Simulation summary

Crystal  Symmetry  Case  Theory  Result
ZrTi2Sn2S10  C2/m, #12  atomically thin sheet, 1-layer-thick film  DFT-LDA  surface electron affinity χ 6.10 eV
HgRuF6  P-1, #2  Mössbauer hyperfine parameters of 99Ru  DFT (r2SCAN)  δIS (Ru, rel. to Ru metal) -0.33 mm/s; electric quadrupole interaction parameter eQV_zz for ruthenium 1.53 mm/s; EFG tensor eigenvalue Vzz for Ru 19.8 ×10²¹ V/m²; η of the EFG at Ru 0.12